1. orthorhombic CsGeBi (space group No. 62): DFT (r2SCAN) cell volume (Z = 8) 1055 Å³
2. hexagonal TaMnGe (space group No. 189): DFT (r2SCAN) cell volume V 134.8 Å³, number of atoms in the cell 9, volume per atom 14.98 Å³
3. orthorhombic YNi2AsN (space group No. 63): DFT (r2SCAN) volume of the conventional unit cell (Z = 4) 269.0 Å³
4. tetragonal Hf2AlAsTe2 (space group No. 115): PET-OMat-S (machine-learned potential) unit cell volume (Z = 1) 136.0 Å³